crystal  symmetry  system  functional  remark  result
c-indium sesquioxide  -  vacancy–silicon complex (V_O–Si_In)  HSE06 hybrid DFT  -  complex binding energy (energy cost of separating the pair) for Si_In^{+} + V_O^{2+} ⇌ (Si_In-V_O)^{3+} 0.57 eV
cubic yttrium(III) oxide  -  zirconium–hafnium complex (Zr_Y–Hf_Y)  HSE06 hybrid DFT  -  complex binding energy (energy cost of separating the pair) for Fermi level at the host's own trapped hole's level -0.30 eV; complex binding energy (energy cost of separating the pair) for E_F = E_v + E_g/2 -0.30 eV; complex binding energy (energy cost of separating the pair) for n-type limit, E_F = E_c -0.03 eV; complex binding energy (energy cost of separating the pair) for neutral defects 0.26 eV
diamond cubic Si  Fd-3m  Bi on Si's site next to interstitial Cl  HSE06 hybrid DFT  Bi_Si–Cl_i(+2) is lower with its parts further apart  complex binding energy (energy cost of separating the pair) for Bi_Si^{+} + Cl_i^{+} ⇌ (Bi_Si-Cl_i)^{2+} -0.46 eV
monoclinic zirconium oxide  -  titanium–hafnium complex (Ti_Zr–Hf_Zr)  PBE0  -  complex binding energy (energy cost of separating the pair) for Hf_Zr^{0} + Ti_Zr^{+} ⇌ (Hf_Zr-Ti_Zr)^{+} -0.10 eV; complex binding energy (energy cost of separating the pair) for Hf_Zr^{0} + Ti_Zr^{0} ⇌ (Hf_Zr-Ti_Zr)^{0} 0.00 eV; complex binding energy (energy cost of separating the pair) for Hf_Zr^{0} + Ti_Zr^{-} ⇌ (Hf_Zr-Ti_Zr)^{-} 0.01 eV; complex binding energy (energy cost of separating the pair) for Hf_Zr^{0} + Ti_Zr^{2-} ⇌ (Hf_Zr-Ti_Zr)^{2-} 0.02 eV
beta-silicon nitride  -  titanium–carbon complex (Ti_Si–C_Si)  HSE06 hybrid DFT  some electrons of C_Si–Ti_Si(-4) may be the host's own; C_Si–Ti_Si(-4) may not be converged; C_Si(-4) can rearrange into a lower defect; some electrons of C_Si(-4) may be the host's own; C_Si(-4) may not be converged  complex binding energy (energy cost of separating the pair) for n-type limit, E_F = E_c -0.89 eV
alpha-aluminium oxide  -  oxygen–carbon complex (O_i–C_Al)  PBE0  some electrons of C_Al–O_i(-5) may be the host's own; C_Al–O_i(-5) may not be converged; the host may rearrange around C_Al(-3)  complex binding energy (energy cost of separating the pair) for C_Al^{3-} + O_i^{2-} ⇌ (C_Al-O_i)^{5-} -0.12 eV
monoclinic HfO2  P21/c  S on O's site next to interstitial N  HSE06 hybrid DFT  S_O–N_i(+6) may not be converged; S_O–N_i can rearrange into a lower defect; N_i can rearrange into a lower defect; a level of S_O–N_i may be missing  complex binding energy (energy cost of separating the pair) for S_O^{4+} + N_i^{2+} ⇌ (S_O-N_i)^{6+} -0.93 eV
rhombohedral LaAlO3  R-3c  Ca on La's site next to Si on Al's site  HSE06 hybrid DFT  -  complex binding energy (energy cost of separating the pair) for neutral defects 5.23 eV
tetragonal HfSiO4 (hafnium orthosilicate)  I4_1/amd  hydrogen–phosphorus complex (H_i–P_Si)  HSE06 hybrid DFT  -  complex binding energy (energy cost of separating the pair) for p-type limit, E_F = E_v -0.37 eV; complex binding energy (energy cost of separating the pair) for E_F = E_v + E_g/2 -0.37 eV; complex binding energy (energy cost of separating the pair) for neutral defects 3.93 eV
CuAu-type In0.5Ga0.5As  -  vacancy–silicon complex (V_Ga–Si_In), ordered alloy  r2SCAN meta-GGA  Si_In–v_Ga can rearrange into a lower defect; v_Ga can rearrange into a lower defect  complex binding energy (energy cost of separating the pair) for Si_In^{+} + V_Ga^{2-} ⇌ (Si_In-V_Ga)^{-} 0.65 eV; complex binding energy (energy cost of separating the pair) for Si_In^{+} + V_Ga^{3-} ⇌ (Si_In-V_Ga)^{2-} 0.82 eV
zircon-type ZrSiO4  -  hydrogen–vacancy complex (H_i–V_Si)  HSE06 hybrid DFT  v_Si can rearrange into a lower defect  complex binding energy (energy cost of separating the pair) for V_Si^{4-} + H_i^{+} ⇌ (V_Si-H_i)^{3-} 3.61 eV
AlN (aluminum nitride)  -  vacancy–calcium complex (V_Al–Ca_Al)  PBE0  Ca_Al–v_Al(-4) may not be converged; Ca_Al–v_Al can rearrange into a lower defect; v_Al can rearrange into a lower defect  complex binding energy (energy cost of separating the pair) for Ca_Al^{-} + V_Al^{3-} ⇌ (Ca_Al-V_Al)^{4-} -0.68 eV
hexagonal germanium oxide  -  vacancy–hafnium complex (V_O–Hf_Ge)  HSE06 hybrid DFT  -  complex binding energy (energy cost of separating the pair) for Fermi level at the host's own trapped hole's level 0.88 eV; complex binding energy (energy cost of separating the pair) for E_F = E_v + E_g/2 0.58 eV; complex binding energy (energy cost of separating the pair) for n-type limit, E_F = E_c -0.53 eV; complex binding energy (energy cost of separating the pair) for neutral defects -0.53 eV